{"compound": "rutile RuO2 (100)/orthorhombic Ag2SeO4 (111) contact", "method": "r²SCAN+rVV10 with HSE06 band edges", "remark": "this method failed a lab check: a barrier's change between two metals on one substrate", "n-SBH [eV]": 0.92, "p-SBH [eV]": 1.11}
{"compound": "CsKPuBr6", "space_group": "Cc", "method": "r²SCAN+U", "Pu magnetic moment [μ_B]": 4.03}
{"compound": "Lu4Ca3O9", "space_group": "R3", "method": "r²SCAN", "ordinary refractive index": 1.922, "nc": 1.936}
{"compound": "CuHg6Zn8CmSe8S8", "space_group": "Cm", "method": "r²SCAN+rVV10", "E_form [eV/atom]": -0.65}
{"compound": "ordered Na0.5Li1.5BeTe1.5S0.5", "space_group": "Cm", "method": "GGA-PBEsol", "max. Γ phonon freq. (computed cell) [cm^-1]": 547.3}
{"compound": "Y2RhAl4Ge2", "space_group": "I4/mmm", "method": "r²SCAN", "remark": "metallic, and in good metals electrons carry most of the heat", "bulk-to-shear modulus ratio": 1.50, "longitudinal elastic wave velocity (vl) [km/s]": 5.99, "vt [km/s]": 3.55, "average elastic wave velocity vm [km/s]": 3.94, "θ_Debye [K]": 439, "κL,min [W/(m K)]": 1.0}
{"compound": "CmCu2P2", "space_group": "P-3m1", "method": "r²SCAN", "number of electrons in occupied 6d states per curium atom": 2.4, "number of electrons in occupied 5f states per curium atom": 7.1, "centre of gravity of the filled curium 5f states with respect to the Fermi energy [eV]": -2.92, "Cu 3d orbital occupancy per atom": 9.7, "occupied Cu 3d band centre relative to EF [eV]": -3.04, "P 3p orbital occupancy per atom": 4.0}
{"compound": "MoFeP", "space_group": "P-62m", "method": "r²SCAN", "ħω_p [eV]": 1.77, "rms electron group velocity at EF [×10⁵ m/s]": 1.41, "product of electrical resistivity ρ and carrier mean free path λ [×10⁻¹⁶ Ω m²]": 24.0, "minimum plasma frequency [eV]": 1.62, "largest principal plasma frequency [eV]": 2.05, "product of bulk resistivity and mean free path (ρ0λ) along the optimal axis [×10⁻¹⁶ Ω m²]": 19.1}
{"compound": "LaIBr2", "space_group": "Cmc21", "system": "under uniaxial strain of +2% in the [100] direction, other dimensions fixed", "method": "r²SCAN+D3(BJ)", "lowest zone-center optical phonon frequency (negative if imaginary) [cm^-1]": 47.47}
{"compound": "Sn2Sc", "space_group": "Cmcm", "method": "r²SCAN", "E_form [eV/atom]": -0.47}
{"compound": "Zn2RhLa8", "space_group": "C2/m", "method": "r²SCAN", "DOS at EF [per eV per atom]": 0.88}
{"compound": "Y2Mg3Ag2", "space_group": "C2/m", "method": "r²SCAN", "number of interstitial electrons per formula unit": 0.14}
{"compound": "C8H6S2", "space_group": "P21/c", "system": "[001] axis strained uniaxially by +0.75%", "method": "HLE17", "me* [m_e]": 3.83}
{"compound": "Cmc21 Si2N2O(010) on P63mc BeO(11-20)", "method": "r²SCAN+rVV10", "work of interfacial separation [J/m^2]": 2.70, "minimum distance across the interface d_min [Å]": 1.64, "interfacial dipole shift [eV]": 1.08}
{"compound": "Im-3m Nb(100) on P21/c TaON(11-1)", "method": "r²SCAN+rVV10 with HSE06 band edges", "remark": "this method failed a lab check: a barrier's change between two metals on one substrate", "n-SBH [eV]": 0.49, "p-SBH [eV]": 2.59}
{"compound": "BiBa2S3", "space_group": "Immm", "method": "r²SCAN+rVV10", "barium electric field gradient (Vzz) [×10²¹ V/m²]": 6.23, "EFG asymmetry (Ba)": 0.42, "abs(CQ) for Ba [MHz]": 35.6, "highest nuclear quadrupole resonance frequency of barium [MHz]": 18.3, "bismuth electric field gradient (Vzz) [×10²¹ V/m²]": -62.8, "EFG asymmetry (Bi)": 0.10}
{"compound": "C11H6ClO3P", "space_group": "P-1", "method": "r²SCAN+rVV10", "hole effective mass mh* at 23° from the b* axis [m_e]": 5.1, "hole effective mass along the a axis [m_e]": 15}
{"compound": "TiPdCuAu", "space_group": "I-4m2", "method": "r²SCAN + SOC", "MAE/V [MJ/m³]": 0.14, "spin magnetization [T]": 0.12}
{"compound": "ScAsS", "space_group": "Pnma", "system": "(102) surface, ending in As over S, from the bulk band edges", "method": "HSE", "surface ionisation energy [eV]": 5.95}
{"compound": "AcHIBr", "space_group": "R3m", "method": "r²SCAN+rVV10", "E_hull [meV/atom]": 0.0, "cohesive energy [eV/atom]": 3.97, "crystallographic density Dx [g/cm^3]": 5.98, "formation energy with SOC [eV/atom]": -1.681}
{"compound": "MoGdO4F", "space_group": "P21/c", "method": "r²SCAN", "me* [m_e]": 4.20}
{"compound": "CsTiS2", "space_group": "R3m", "method": "GGA-PBEsol", "volume [Å³/atom]": 22.1}
{"compound": "Zn6Au5Sc", "space_group": "Immm", "method": "r²SCAN", "calculated E_gap with SO coupling [eV]": 0.00}
{"compound": "PuRhSrO6", "space_group": "P-31c", "method": "r²SCAN+U", "E_hull [meV/atom]": 111, "crystallographic density Dx [g/cm^3]": 6.68}
{"compound": "(110) Pd2NiTe2 surface", "space_group": "Ibam", "system": "slab: large", "method": "r²SCAN", "oxygen adsorption energy calculated with the r²SCAN functional [eV]": 1.862}
{"compound": "TlPt2Np2", "space_group": "P4/mbm", "method": "DFT-LDA", "remark": "not the ground state", "DOS within ~0.2 eV of EF [states/eV per atom]": 3.363, "spin polarisation near the Fermi level [%]": 81.09, "maximum atom-resolved spin moment [μ_B]": 3.226}
{"compound": "SnCo3Mg2", "space_group": "R-3m", "method": "r²SCAN", "reflectivity (450 nm) [%]": 52, "reflectivity (550 nm) [%]": 55, "reflectivity (633 nm) [%]": 57, "reflectivity (650 nm) [%]": 57}
{"compound": "Fm-3m HfO2(111) on P-3m1 Ge2Sb2Te5(0001)", "method": "r²SCAN+rVV10 with HSE06 band edges", "VBM of HfO2 relative to Ge2Sb2Te5 [eV]": -2.79, "CBM of HfO2 relative to Ge2Sb2Te5 [eV]": 2.31}
{"compound": "calcium sulfate", "space_group": "I41/a", "method": "r²SCAN", "calcium electric field gradient (Vzz) [×10²¹ V/m²]": -0.028, "EFG asymmetry (Ca)": 0.00, "abs(CQ) for Ca [MHz]": 0.027, "highest nuclear quadrupole resonance frequency of calcium [MHz]": 0.006, "sulfur electric field gradient (Vzz) [×10²¹ V/m²]": 0.41, "EFG asymmetry (S)": 0.00}
{"compound": "(11-1) magnesium metavanadate surface", "space_group": "C2/c", "system": "terminated by O over V, from the bulk band edges", "method": "HSE", "surface ionisation energy [eV]": 9.70}
{"compound": "V2FeAg2RbO8", "space_group": "P-3", "system": "temperature: 300 K", "method": "r²SCAN+U", "lattice contribution to the thermal conductivity along a within one grain of size 100 nm [W/(m K)]": 1.5, "intragranular κ_lat along the b axis (grain size 100 nm) [W/(m K)]": 1.5, "intragrain lattice thermal conductivity along c for a grain size of 100 nm [W/(m K)]": 1.0}
{"compound": "CGe7", "space_group": "Pmm2", "method": "PET-OMat-S (machine-learned potential)", "lowest zone-center optical phonon frequency (negative if imaginary) [cm^-1]": 62.88}